Calculated properties

| Formula | Symmetry | Method | Remark | Result |
|---|---|---|---|---|
| Ba2CuHgO5Tl | I4mm, #107 | r²SCAN | has imaginary modes | minimum phonon frequency (negative if imaginary) -83 cm-1 |
| KTcCl3 | C2/c | r2SCAN+rVV10 | has imaginary modes | minimum phonon frequency (negative if imaginary) -16 cm-1; maximum phonon frequency 401 cm-1 |
| Nb2O6V | P42/mnm, #136 | r2SCAN+U | has imaginary modes | minimum phonon frequency (negative if imaginary) -68 cm-1; maximum phonon frequency 793 cm-1 |
| Au2F8Ru | P-1, #2 | r2SCAN+rVV10 | has imaginary modes | minimum phonon frequency (negative if imaginary) -40 cm-1 |
| N2NbTi | P4/mmm, #123 | r²SCAN | has imaginary modes | minimum phonon frequency (negative if imaginary) -160 cm-1; maximum phonon frequency 623 cm-1 |
| O3Ti2 | P-1, #2 | r2SCAN+U | has imaginary modes | minimum phonon frequency (negative if imaginary) -450 cm-1; maximum phonon frequency 708 cm-1; highest zone-centre LO frequency 708 cm-1 |
| BaCoO5Y2 | Pnma, #62 | r2SCAN+U | has imaginary modes | minimum phonon frequency (negative if imaginary) -120 cm-1; maximum phonon frequency 611 cm-1 |
| Y2IrO6 | P42/mnm | r²SCAN | has imaginary modes | minimum phonon frequency (negative if imaginary) -41 cm-1; maximum phonon frequency 765 cm-1 |
| BaAg2As2 | I4/mmm | r²SCAN | has imaginary modes | minimum phonon frequency (negative if imaginary) -31 cm-1; maximum phonon frequency 181 cm-1 |
| Ca3Ga2O6 | I4/mmm, #139 | r²SCAN | has imaginary modes | minimum phonon frequency (negative if imaginary) -81 cm-1; maximum phonon frequency 773 cm-1; highest zone-centre LO frequency 768 cm-1 |
| O2Sb2Se3Sr2 | C2/m, #12 | r²SCAN | has imaginary modes | minimum phonon frequency (negative if imaginary) -56 cm-1; maximum phonon frequency 634 cm-1; highest zone-centre LO frequency 634 cm-1 |
| I4Rb2Zn | P21/m, #11 | r2SCAN+rVV10 | has imaginary modes | minimum phonon frequency (negative if imaginary) -7 cm-1; maximum phonon frequency 198 cm-1; highest zone-centre LO frequency 198 cm-1 |
| F6GeMg | Fm-3m, #225 | r²SCAN | has imaginary modes | minimum phonon frequency (negative if imaginary) -60 cm-1; maximum phonon frequency 729 cm-1; highest zone-centre LO frequency 729 cm-1 |
| C4H6FO6Tb | C2/m, #12 | r2SCAN+rVV10 | has imaginary modes | minimum phonon frequency (negative if imaginary) -130 cm-1; maximum phonon frequency 3538 cm-1; highest zone-centre LO frequency 3538 cm-1 |